With DFT-r2SCAN, we obtain for Mn2PdAl3 [P4/mmm] (spins alternating (110) planes) a net magnetic moment of 0.00 μB/atom.

With DFT-r2SCAN, we obtain for NaMnO4 [No. 14] a mean Bader charge (Na) of 0.91 e, a mean Bader charge (Mn) of 2.10 e and a mean Bader charge (O) of -0.75 e.

With DFT-r2SCAN, we obtain for Mg3RhAg2 [P4/mmm] a bulk modulus of 83 GPa.

Calculations on CoPtZnAl [No. 216] with DFT-r2SCAN yield a reflectance (450 nm) of 53 %, a reflectance (550 nm) of 66 %, a reflectance (633 nm) of 68 % and a reflectance (650 nm) of 68 %.

Calculations on Y2ScP3 [No. 139] with DFT-r2SCAN yield a formation energy of -1.77 eV/atom.

With r2SCAN+U, we obtain for a (01-12)-oriented Co2GeO4 surface [No. 166] (outermost layer Ge, subsurface Co2O4 and, on the other side, outermost layer Co2O4, subsurface Ge) a mean surface energy of 1.50 J/m², an empty surface states below conduction bottom of 1.67 eV and a mean tensile surface stress averaged over directions of 2.4 N/m.

Calculations on MgCu6Al2 [No. 15] with DFT-r2SCAN yield a plasma frequency of 6.59 eV, a rms Fermi velocity of 9.33 ×10⁵ m/s, a resistivity times mean free path of 11.0 ×10⁻¹⁶ Ω m², a lowest plasma frequency of 6.09 eV, a highest plasma frequency of 6.94 eV and a resistivity times mean free path along best axis of 9.74 ×10⁻¹⁶ Ω m².

Calculations on Ti2Pd3Au2 [No. 12] with DFT-r2SCAN yield a states at the Fermi level of 0.65 per eV per atom.

With DFT-HSE06, we obtain for SrAlO(BO3) [Pccn] an electronic permittivity of 2.60, a refractive index of 1.61, a birefringence of 0.030, a reflectance below the gap of 0.055 and an electronic polarisability of 7.63 Å³ per formula unit.

With r2SCAN+rVV10, we obtain for VO2F [No. 62] a gap slope with pressure of -113 meV/GPa, a calculated gap slope with log volume of 3.13 eV, a calculated least direct gap slope with log volume of 2.07 eV and a hydrostatic bulk modulus of 27.7 GPa.

With DFT-r2SCAN, we obtain for Ba2Ir2Ga2B [C2/m] (remark: metallic, and in good metals electrons carry most of the heat) a bulk over shear modulus of 1.87, a longitudinal sound speed of 3.10 km/s, a transverse sound speed of 1.73 km/s, a mean sound speed of 1.92 km/s, a Debye temperature of 199 K and a minimum lattice thermal conductivity of 0.44 W/(m K).

With DFT-r2SCAN, we obtain for MgZr7 [No. 225] a mean Bader basin volume (Mg) of 7.1 Å³ and a mean Bader basin volume (Zr) of 25.3 Å³.

Calculations on Li2HfF6 [No. 162] (at 9 GPa) with GW (G0W0 from HSE06) yield a calculated smallest direct gap of 12.90 eV.

With DFT-PBEsol, we obtain for BaYPd2P2 [No. 164] a phonon-limited resistivity at 300 K of 21.5 μΩ cm.

With MACE-MPA-0 (machine-learned potential), we obtain for GaPOSe2S [No. 1] a transverse speed of sound in a polycrystal of 1.986 km/s and an elastic Debye temperature of 226.2 K.

With G0W0 from r2SCAN, plus r2SCAN's shift by spin-orbit coupling, we obtain for KInS2 [No. 15] (on the r2SCAN+rVV10 structure) a calculated least direct gap of 3.90 eV.